O14 P4 Rh2 Sr1 [P-1] was studied in r²SCAN, where its elastic constant (C11) equals 150 GPa, its elastic constant (C12) equals 65.5 GPa, its elastic constant (C13) equals 71.7 GPa, its elastic constant (C22) equals 186 GPa, its elastic constant (C23) equals 68.3 GPa and its elastic constant (C33) equals 130 GPa.
Ni3 Pd2 V2 [C2/m] was studied in r²SCAN, where its elastic constant (C46) equals -9.9 GPa.